Calculated properties

When U$_{3}$CaK$_{4}$O$_{12}$ in Im$\bar{3}$m, cubic is calculated with r2SCAN, the electron density-of-states effective mass is 18 m_0, the effective conduction band density of states (300 K) is 1.9e+21 cm^-3, the energy separation to the next conduction band is 0.00 eV, the m$_{h}$ is 3.1 m_0, the hole DOS mass m$_{dh}$ is 11 m_0 and the effective valence band density of states (300 K) is 9.7e+20 cm^-3.
When RuTl$_{4}$F$_{6}$ in R$\bar{3}$c, rhombohedral is calculated with r2SCAN, the elastic shear modulus is 6 GPa and the Young's modulus E is 16 GPa.